Simulation summary

We ran r2SCAN on Au4Pd4Ba3 (#217) and found that its N(E_F) is 0.15 per eV per atom.

When In2Au2AgMg5 (#127) is calculated with r2SCAN, the N_4d(E_F) of Ag in states/(eV·Ag atom) is 0.030, the N_5d(E_F) of Au in states/(eV·Au atom) is 0.045, the N_5s(E_F) of In in states/(eV·In atom) is 0.082 and the N_5p(E_F) of In in states/(eV·In atom) is 0.52.

When FeFr3F6 (#225) is calculated with r²SCAN+U, the calculated bandgap energy is 3.99 eV.

We ran r²SCAN+U on Mo4GdNa5O16 (#88) and found that its volume per atom is 14.3 Å^3/atom.

We ran r2SCAN on CaAg4MgO4 (P-3m1) (remark: the magnetic order is undecided) and found that its largest site-resolved magnetic moment is 0.25 μB, its μ_0M_s is 0.05 T, its absolute value of the spin polarization at E_F is 31 % and its energetic preference for ferromagnetism over the lowest-lying alternative ordering is 0.0 meV per magnetic atom.

When a V47BiN24(001) slab (#8) is calculated with r2SCAN, the surface energy is 2.56 J m-2.

When a tetragonal CdZnTe2 (112) [zincblende (110)]/cubic rubidium iodide (110) stack is calculated with r²SCAN+rVV10, the ideal work of separation (W_sep) is 0.20 J m-2, the shortest interatomic distance across the interface is 2.74 Å and the interfacial dipole is 0.68 eV.

When C2H10N2Nd2O16S4 (#2) is calculated with r²SCAN+rVV10 and r²SCAN, the frequency of the strongest IR mode is 3198 cm^-1, the maximum IR mode intensity is 2376 km/mol, the sum of IR intensities is 21752 km/mol and the highest LO frequency of the IR-active modes is 3366 cm^-1.